formula	symmetry	theory	remark	result
MgZrNi2	Fm-3m, no. 225	DFT-PBEsol	-	cell volume V (Z = 4) 235.8 Å³
Ge3N4	I-43d	SevenNet-0+D3(BJ) (machine-learned potential)	-	cell volume V (28 atoms) 317.8 Å³
LaSr4	R-3m, no. 166	AM05	-	cell volume V (hexagonal axes) 693.2 Å³; number of formula units Z 3
ThRh2As	Cmcm, no. 63	r2SCAN+rVV10	-	cell volume V 302.9 Å³; number of formula units Z 4
Hf2N2O	Cmc21	SevenNet-0 (machine-learned potential)	-	cell volume V 405.9 Å³; number of atoms in the cell 20
NaW2O6F	Imma	DFT-r2SCAN	-	cell volume V 539.6 Å³; number of formula units Z 4; volume per atom 13.49 Å³
GdAg8Cd2AuGe4Te8Se8	C2, no. 5	r2SCAN+rVV10	-	cell volume V 1806 Å³; number of formula units Z 2; volume per atom 28.22 Å³
orthorhombic Na2CrO4	Cmcm	DFT-r2SCAN	doubtful	cell volume V (28 atoms) 378.6 Å³; volume per atom 13.52 Å³
Ba3Sn3Bi4	Cm, no. 8	DFT-r2SCAN	-	cell volume V (Z = 2) 727.8 Å³; volume per atom 36.39 Å³
SrIr2Si2	I4/mmm, no. 139	DFT-PBE	-	cell volume V 180.3 Å³; number of atoms in the cell 10
Rb3KBe2Pb2	Pm, no. 6	DFT-PBEsol	-	cell volume V (8 atoms) 284.4 Å³
AlNbRu2Co2	Imm2	DFT-PBEsol	-	cell volume V 160.4 Å³; number of atoms in the cell 12
FeIn4	Im-3m, no. 229	PET-OMat-S (machine-learned potential)	-	cell volume V 233.4 Å³; number of formula units Z 2
VW4Si3	I4/mcm, no. 140	MACE-MPA-0 (machine-learned potential)	-	cell volume V 449.0 Å³; number of formula units Z 4; volume per atom 14.03 Å³
Ho2Hg	I4/mmm, no. 139	rev-vdW-DF2	-	cell volume V 159.1 Å³; number of formula units Z 2
h-BN	P63/mmc	GFN1-xTB (tight binding)	-	cell volume V (Z = 2) 36.73 Å³
Te5Se	I4/mmm	r2SCAN+rVV10	-	cell volume V 363.8 Å³; number of formula units Z 2; volume per atom 30.32 Å³
CsCm(SeO4)2	P-3	DFT-r2SCAN	-	cell volume V (12 atoms) 238.1 Å³
AlTaO4	P-4m2	DFT-PBE	-	cell volume V (6 atoms) 59.90 Å³
CdSe (cadmium selenide)	Pm-3n, no. 223	r2SCAN+rVV10	-	cell volume V (12 atoms) 424.2 Å³
Li3V3O8	R-3m, no. 166	r2SCAN+U	-	cell volume V (hexagonal axes) 412.4 Å³; number of formula units Z 3
HgH2 (mercury(II) hydride)	P42/mnm, no. 136	DFT-PBEsol	-	cell volume V 87.48 Å³; number of atoms in the cell 6; volume per atom 14.58 Å³
SnO (stannous oxide)	Pmn21, no. 31	r2SCAN+rVV10	-	cell volume V 76.08 Å³; number of formula units Z 2
CaPd2Si2	I4/mmm, no. 139	MACE-MPA-0 (machine-learned potential)	-	cell volume V 177.1 Å³; number of atoms in the cell 10